HSE gives TeSe2O6 (P2_1/c, monoclinic) a theoretical E_gap of 2.86 eV.